Calculated properties

| Crystal | Symmetry | Method | Remark | Highest polar longitudinal optical phonon frequency [cm-1] |
|---|---|---|---|---|
| RbAu(IO₃)₄ | C2 | r2SCAN | - | 830 |
| SrIn₂Se₄ | Cccm | r²SCAN and r²SCAN+rVV10 | - | 242 |
| Rb₃Er(PO₄)₂ | P3̄m1 | r2SCAN | has imaginary modes | 1165 |
| SeS2 | P1 | r²SCAN and r²SCAN+rVV10 | - | 461 |
| PdCrF₆ | P1̄ | r²SCAN+U and HSE06 | - | 654 |
| ThTa2O7 | C2/m | r2SCAN | - | 828 |
| DyAsO4 | I41/amd | r2SCAN | - | 938 |
| Ru2HfSi | Fm-3m | r2SCAN | - | 310 |